Crystal	Space group	Functional	Remark	Total magnetic moment per formula unit [μB]
CdMn2Br6	P-31m	r2SCAN+rVV10	other calculations of this phase find no net moment	10.00
Pd₂Ni₂Pt₄Zn	No. 44	DFT-HSE06	another spin order may be lower	3.60
Li7Mg2Ga7O16	Pc	DFT-r2SCAN	-	0.00
SnCrPb	No. 21	DFT-PBE	-	0.0
HoKS₂	No. 166	r2SCAN+rVV10	4f moments left out	0.00
OsRu₂Ti₃P₃	No. 62	r2SCAN+rVV10	-	0.00
laihunite (Fe₃Si₂O₈)	-	DFT-HSE06	-	0.00
Co₂MnSe₄	No. 12	DFT-PBEsol	-	2.34
NaK₂₀Cs₆F₂₇	No. 225	DFT-HSE06	-	0.00
CrSCl	No. 59	PBEsol+SOC	-	3.00
InGeTe₃	No. 162	DFT-r2SCAN	-	0.00
Na₂Ge	No. 129	DFT-PBE	-	0.34
Po4O4(SeO3)(TeO3)3	P1	r2SCAN+rVV10	-	0.00
Hg₃Ra₅Sb	No. 65	r2SCAN+rVV10	-	0.00
Pd₅CrAs	No. 123	DFT-r2SCAN	not the ground state	3.52
AgAlF5	C2/c	DFT-r2SCAN	-	0.00
Ba2CoSbO6	C2/m	r2SCAN+U	-	0.00
Ni₄Co₂Zr	No. 139	DFT-r2SCAN	-	4.7
ZnMnSe₂	No. 166	optPBE-vdW	not the ground state	4.96
Al₂PtRhFe₂Ti₂	No. 115	DFT-r2SCAN	-	0.21
SnIF	Ama2	DFT-r2SCAN	-	0.00
W5Ge	P4/nmm	DFT-r2SCAN	-	0.00
LuAsTe	No. 63	DFT-PBE	-	0.00
Cs2NpBr6	Fm-3m	DFT-HSE06	other calculations of this phase find no net moment	3.00